Computed values

Compound & Symmetry & Case & Functional & Remark & Result \\
\hline
FeZn6 & Fm-3m & +2% biaxial strain in the (111) plane & DFT (PBEsol) & - & net magnetization 0.16 Bohr magnetons per atom \\
Ba2AuSe & Cmcm & - & r2SCAN+rVV10 & - & worst-axis ρ0λ 171 ×10⁻¹⁶ Ω m² \\
tetragonal intermetallic Ta2Ru3 & I4/mmm & - & r2SCAN meta-GGA & - & average interband ε₂ between 800 and 2500 nm 40 \\
tetragonal cesium potassium protactinium fluoride (Cs2KPaF8) & I-4m2 & - & HSE06 hybrid DFT & - & computed minimum direct band gap 6.73 eV; bandgap calculated with spin–orbit coupling (SOC) 6.52 eV; computed direct band gap with SOC 6.52 eV \\
monoclinic KAc2(IO6)(O2) & P2/m & - & r2SCAN meta-GGA & - & I 5p electron count per atom (filled states) 1.4; centroid of the occupied I 5p PDOS (E_VBM = 0) -6.33 eV; O 2p electron count per atom (filled states) 4.7; centroid of the occupied O 2p PDOS (E_VBM = 0) -2.60 eV \\
alpha-VO(TeO3) & - & - & HSE06 hybrid DFT & - & computed bandgap energy 2.61 eV \\
rhombohedral calcium molybdenum selenide (CaMo6Se8) & R-3 & - & r2SCAN meta-GGA & - & intraband plasma frequency 1.07 eV; √⟨v_F²⟩ 1.31 ×10⁵ m/s; bulk resistivity × electron mean free path 66.0 ×10⁻¹⁶ Ω m²; lowest plasma frequency ωp 1.03 eV; ħω_p (max) 1.15 eV; ρλ product along the best axis 58.3 ×10⁻¹⁶ Ω m² \\
monoclinic In2GaAlP3Bi & Cm & - & DFT (PBEsol) & - & min. optical phonon freq. at Γ (imag. as negative) 45.00 cm-1 \\
amorphous HfSiO4 & - & Ge on Si's site & HSE06 hybrid DFT & this method failed its lab check; a learned potential made the glass; the carrier often lies away from the defect & σ of ε(+1/0) − E_VBM over sites 0.30 eV \\
trigonal CaTiSeO6 & P-31c & - & r2SCAN meta-GGA & - & distance to the convex hull 113 meV per atom; cohesive energy 5.13 eV atom⁻¹; density ρ 4.05 g/cm^3 \\
orthorhombic calcium platinum oxide (CaPt3O6) & Cmmm & - & r2SCAN meta-GGA & - & cohesive energy with SOC 4.71 eV atom⁻¹ \\
orthorhombic strontium niobium nitride (Sr5NbN5) & Pbcm & at 600 K & r2SCAN meta-GGA & - & lattice contribution to the thermal conductivity along a within one grain of size 100 nm 1.3 W m⁻¹ K⁻¹; single-grain lattice thermal conductivity κl (b axis, 100 nm grain) 1.3 W m⁻¹ K⁻¹; grain-interior phonon thermal conductivity parallel to c at 100 nm grain size 1.5 W m⁻¹ K⁻¹ \\